First-principles data

compound & symmetry & method & result \\
\hline
SnAuAg$_4$Sb$_2$ & P$\bar{4}$m2 & GGA-PBEsol & unit cell volume 159.2 Å³; number of formula units Z 1 \\
IrZr & Pm$\bar{3}$m & PET-OMATPES (a learned potential that was trained on r2SCAN), at its own relaxed structure and not DFT's & unit cell volume 35.80 Å³; number of formula units Z 1 \\
Ru$_3$Nb & I4/mmm & GGA-PBEsol & unit cell volume 114.6 Å³; number of atoms in the cell 8 \\
SnPtY & P4/nmm & r2SCAN meta-GGA & conventional cell volume 135.4 Å³; number of atoms in the cell 6; volume per atom 22.57 Å³ \\
PbBaSe$_2$ & P4/mmm & PET-OMAD-S (machine-learned potential) & conventional cell volume (4 atoms) 128.2 Å³ \\
In2Al3N4Sb & Imm2 & MS1 & unit cell volume (20 atoms) 302.0 Å³ \\
Cd$_3$SbBrCl$_2$ & Pm & HSE06 hybrid DFT & unit cell volume (Z = 1) 251.2 Å³ \\
Ag$_3$InO$_2$ & Cmme & r2SCAN meta-GGA & volume of the conventional unit cell 444.0 Å³; number of atoms in the cell 24 \\
AuAt & F-43m & r2SCAN meta-GGA & volume of the unit cell (Z = 4) 293.8 Å³ \\
SnAlZr$_4$C$_2$ & P$\bar{6}$m2 & r2SCAN meta-GGA & unit-cell volume 141.8 Å³; number of atoms in the cell 8; volume per atom 17.73 Å³ \\
Zn$_2$CdCu$_3$O$_6$ & P3m1 & r2SCAN meta-GGA & cell volume (Z = 1) 146.4 Å³ \\
Ru$_4$Sr$_3$O$_{16}$ & P$\bar{4}$ & r2SCAN meta-GGA & cell volume V 353.5 Å³; number of formula units Z 1 \\
VWMo2Si8 & I-4m2 & AM05 & volume of the conventional unit cell 312.3 Å³; number of atoms in the cell 24; volume per atom 13.01 Å³ \\
CaGe$_4$O$_9$ & C2 & MACE-MPA-0 (machine-learned potential) & unit cell volume (Z = 2) 352.4 Å³; volume per atom 12.59 Å³ \\
GaSbSe & Pm & r2SCAN meta-GGA & unit cell volume 174.6 Å³; number of atoms in the cell 6 \\
Ba2PdAg3In4 & P-4m2 & r2SCAN meta-GGA & conventional cell volume (Z = 1) 265.4 Å³; volume per atom 26.54 Å³ \\